Calculated properties

cubic Zr$_8$V$_3$CrIr$_4$ (space group Pm$\bar{3}$m) by PET-OMat-S (machine-learned potential) → conventional cell volume 283.1 Å³, number of atoms in the cell 16
RbKAl2F8 (space group Cmmm) by DFT (PBEsol) → unit-cell volume 322.7 Å³, number of atoms in the cell 24
orthorhombic ZrNbFe$_2$As$_2$ (space group Pmn2$_1$) by PET-OMat-S (machine-learned potential) → cell volume V (12 atoms) 176.1 Å³
hexagonal Ca$_4$OCl$_6$ (space group P6$_3$mc) by r2SCAN meta-GGA → volume of the conventional unit cell 486.4 Å³, number of formula units Z 2
tetragonal SrTiGe (space group P4/nmm) by SevenNet-0 (machine-learned potential) (remark: doubtful: it relaxed to a cell whose proportions differ from the given one's by over 8%) → unit cell volume 176.2 Å³, number of formula units Z 2
triclinic Cu(BF$_4$)F (space group P$\bar{1}$) by r2SCAN+U+rVV10 → conventional cell volume (14 atoms) 161.8 Å³, volume per atom 11.56 Å³
Pb4CdS4Te (space group I4/m) by DFT (PBEsol) → unit-cell volume (Z = 2) 521.3 Å³
α-RbN3 (space group I4/mcm) by PET-MAD-S 1.6 (machine-learned potential) → unit-cell volume 299.8 Å³, number of formula units Z 4